Calculated properties

At the DFT (r2SCAN) level, trigonal Ba3Ti3O12B2 [No. 157] shows an electronic permittivity of 4.33, a lowest optical vibration at Γ of 73 cm⁻¹, a highest vibration at Γ, with the longitudinal shift of 1375 cm⁻¹ and a mean frequency of the polar vibrations of 136 cm⁻¹.

At the DFT (r2SCAN) level, orthorhombic NaCN2H [No. 57] shows an electronic permittivity of 2.48, a lowest optical vibration of 65 cm⁻¹, a highest vibration at Γ, with the longitudinal shift of 3466 cm⁻¹ and a frequency of Na in step with its own copies of 186 cm⁻¹.

According to DFT (r2SCAN), tetragonal CaS2C2N2 [No. 137] has an electronic permittivity of 3.38.

According to DFT (r2SCAN), hexagonal KGe3TaO9 [No. 188] has an electronic permittivity of 3.01, a lowest optical vibration at Γ of 62 cm⁻¹, a highest vibration at Γ, with the longitudinal shift of 987 cm⁻¹ and a mean frequency of the polar vibrations of 146 cm⁻¹.

According to DFT (r2SCAN), hexagonal HfK2O3 [No. 193] has an electronic permittivity of 3.23.

According to DFT (r2SCAN), spinel-type BeP2N4 has an electronic permittivity of 5.02, a lowest optical vibration at Γ of 338 cm⁻¹ and a highest vibration at Γ, with the longitudinal shift of 1065 cm⁻¹.

At the DFT (r2SCAN) level, RbAgBi2O4 [P-3m1] shows an electronic permittivity of 5.48, a lowest optical vibration of -61 cm⁻¹ and a highest vibration at Γ, with the longitudinal shift of 588 cm⁻¹.

At the DFT (r2SCAN) level, Sn2GeBr6 [C2/m] shows an electronic permittivity of 6.09.

At the DFT (r2SCAN) level, monoclinic PbCsClF2 [No. 8] shows an electronic permittivity of 2.99.

At the DFT (r2SCAN) level, orthorhombic AuK2RbSi4 [No. 59] shows an electronic permittivity of 8.25.

According to DFT (r2SCAN), LiAg(SO4)2 [P21/c] has an electronic permittivity of 4.60, a lowest optical vibration at Γ of -140 cm⁻¹ and a highest vibration at Γ, with the longitudinal shift of 1317 cm⁻¹.

At the DFT (r2SCAN) level, ScSn3Cl9 [R-3] shows an electronic permittivity of 4.09.

At the DFT (r2SCAN) level, β-Cu2BaS2 shows an electronic permittivity of 8.36, a lowest optical vibration at Γ of 73 cm⁻¹, a highest vibration at Γ, with the longitudinal shift of 296 cm⁻¹ and a mean frequency of the polar vibrations of 120 cm⁻¹.

At the DFT (r2SCAN) level, orthorhombic Au2BaGeS4 [No. 23] shows an electronic permittivity of 6.26.

According to DFT (r2SCAN), trigonal Mg2CaSb2 [No. 164] has an electronic permittivity of 8.90.

At the DFT (r2SCAN) level, rhombohedral SiB2O5 [No. 155] shows an electronic permittivity of 2.05.

At the DFT (r2SCAN) level, orthorhombic NbLi3OCl5 [No. 65] shows an electronic permittivity of 3.81.

According to DFT (r2SCAN), Rb12Zr6AsF33 [P1] has an electronic permittivity of 2.47, a lowest optical vibration of 23 cm⁻¹, a highest vibration at Γ, with the longitudinal shift of 586 cm⁻¹, a largest principal Born charge of Zr of 6.61 e and a largest principal refractive index of 1.70.

According to DFT (r2SCAN), β-GaS [P63/mmc] has an electronic permittivity of 5.55, a lowest optical vibration at Γ of 16 cm⁻¹ and a highest vibration at Γ, with the longitudinal shift of 362 cm⁻¹. Experimentally, it has an electronic permittivity of 6.7 (hexagonal, in the basal plane).

At the DFT (r2SCAN) level, KLiHfSe3 [Cmcm] shows an electronic permittivity of 6.36, a lowest optical vibration of 37 cm⁻¹, a highest vibration at Γ, with the longitudinal shift of 463 cm⁻¹, a largest principal refractive index of 2.78 and a largest principal Born charge of Hf of 7.54 e.

At the DFT (r2SCAN) level, orthorhombic Na2TeO4 [No. 65] shows an electronic permittivity of 2.65, a lowest optical vibration at Γ of 97 cm⁻¹, a highest vibration at Γ, with the longitudinal shift of 797 cm⁻¹, a lowest polar vibration of 167 cm⁻¹ and a static birefringence of 1.64.

According to DFT (r2SCAN), Li2ZnSiO4 [Pmn21] has an electronic permittivity of 2.86, a lowest optical vibration at Γ of 112 cm⁻¹ and a highest vibration at Γ, with the longitudinal shift of 994 cm⁻¹.

According to DFT (r2SCAN), monoclinic TiNa3OF5 [No. 4] has an electronic permittivity of 2.19, a lowest optical vibration of 58 cm⁻¹, a highest vibration at Γ, with the longitudinal shift of 944 cm⁻¹ and a polar coupling factor 1/ε∞ − 1/ε0 of 0.340.

According to hybrid DFT (HSE06), rhombohedral NbBiPb2O6 [No. 146] has an electronic permittivity of 5.22, a lowest optical vibration at Γ of 44 cm⁻¹ and a highest vibration at Γ, with the longitudinal shift of 790 cm⁻¹.

According to DFT (r2SCAN), KBiO2 [C2/c] has an electronic permittivity of 3.95, a lowest optical vibration at Γ of 66 cm⁻¹, a highest vibration at Γ, with the longitudinal shift of 590 cm⁻¹, a lowest polar vibration of 111 cm⁻¹ and a static birefringence of 2.34.

According to DFT (PBEsol), NaSbS2 [R-3m] has an electronic permittivity of 9.78, a lowest optical vibration at Γ of 76 cm⁻¹, a highest vibration at Γ, with the longitudinal shift of 281 cm⁻¹ and a mean frequency of the polar vibrations of 81 cm⁻¹.

According to DFT (r2SCAN), orthorhombic AuBiBaO2 [No. 63] has an electronic permittivity of 6.14, a lowest optical vibration at Γ of 30 cm⁻¹ and a highest vibration at Γ, with the longitudinal shift of 558 cm⁻¹.

According to DFT (r2SCAN), CdGeN2 [P41212] has an electronic permittivity of 5.97, a lowest optical vibration at Γ of 47 cm⁻¹ and a highest vibration at Γ, with the longitudinal shift of 838 cm⁻¹.

At the DFT (r2SCAN) level, LiBF4 [I41/amd] shows an electronic permittivity of 1.89, a lowest optical vibration of 62 cm⁻¹, a highest vibration at Γ, with the longitudinal shift of 1215 cm⁻¹ and a frequency of Li in step with its own copies of 232 cm⁻¹.

At the DFT (r2SCAN) level, orthorhombic Lu2PbS4 [No. 62] shows an electronic permittivity of 7.31, a lowest optical vibration at Γ of 17 cm⁻¹, a highest vibration at Γ, with the longitudinal shift of 345 cm⁻¹ and a mean frequency of the polar vibrations of 25 cm⁻¹.

According to DFT (r2SCAN), tetragonal Mg3BN3 [No. 123] has an electronic permittivity of 4.67.

At the DFT (r2SCAN) level, rhombohedral TaSn2ScO6 [No. 160] shows an electronic permittivity of 5.50, a lowest optical vibration at Γ of 67 cm⁻¹ and a highest vibration at Γ, with the longitudinal shift of 810 cm⁻¹.